First-principles data

Ta3WMo [C2/m, monoclinic] by SevenNet-0 (machine-learned potential) -> unit-cell volume 345.1 Å³, number of formula units Z 4, volume per atom 17.26 Å³
SrCu [Pm-3m, cubic] by vdW-DF-cx -> cell volume 49.66 Å³, number of atoms in the cell 2
CuCr2B2O10 [C2] by DFT-PBE -> unit cell volume 432.6 Å³, number of formula units Z 2
NiRu4Al5 [P3m1, trigonal] by DFT (r2SCAN) -> volume of the unit cell 138.0 Å³, number of atoms in the cell 10